First-principles data

| Compound | Symmetry | Case | Theory | Strongest Raman line between 275 and 335 cm⁻¹ [cm⁻¹] | Scattering efficiency of the strongest Raman line between 275 and 335 cm⁻¹ [10⁻⁹ per cm and steradian] | Scattering efficiency of all the Raman lines between 275 and 335 cm⁻¹, longitudinal ones aside [10⁻⁹ per cm and steradian] | Share of the strongest Raman line between 275 and 335 cm⁻¹ in the area of all above 50 cm⁻¹, longitudinal ones aside [%] | Highest vibration at Γ, without the longitudinal shift [cm⁻¹] |
|---|---|---|---|---|---|---|---|---|
| NaLiNb2O6 | R3 | window: 275 335 | r2SCAN+rVV10 | 287 | 148.1 | 267.7 | 2 | 908 |